DFT results

* triclinic C<sub>7</sub>H<sub>13</sub>Cl<sub>2</sub>N<sub>3</sub>OPt (P-1): r2SCAN with spin–orbit coupling valence spin splitting 0.00 meV, valence spin splitting coefficient α 0.00 eV Å, conduction spin splitting 0.00 meV, conduction spin splitting coefficient α 0.00 eV Å